compound & space group & theory & result \\
\hline
Fe6CoRh & Cmmm & r2SCAN meta-GGA & E_above_hull 14 meV/atom; energy of cohesion 4.90 eV per atom; total DOS at the Fermi energy 0.31 per eV per atom; bare Sommerfeld coefficient 5.84 mJ/(mol K²); mass per unit volume 8.55 g cm⁻³ \\
As7 Ga8 N1 & #216 & r2SCAN meta-GGA & E_above_hull 135 meV/atom; energy of cohesion 3.32 eV per atom; total DOS at the Fermi energy 0.06 per eV per atom; bare Sommerfeld coefficient 2.2 mJ/(mol K²); mass per unit volume 5.39 g cm⁻³ \\
Ti2MoFe5B2 & P4/mbm & r2SCAN meta-GGA & E_above_hull 192 meV/atom; energy of cohesion 5.29 eV per atom; total DOS at the Fermi energy 0.09 per eV per atom; bare Sommerfeld coefficient 2.1 mJ/(mol K²); mass per unit volume 7.66 g cm⁻³ \\
Cs2NaMnI6 & P-3m1 & r²SCAN+U+rVV10 & E_above_hull 52 meV/atom; total DOS at the Fermi energy 0.18 per eV per atom; bare Sommerfeld coefficient 4.3 mJ/(mol K²); mass per unit volume 4.54 g cm⁻³; energy of formation including the spin-orbit interaction -1.234 eV per atom \\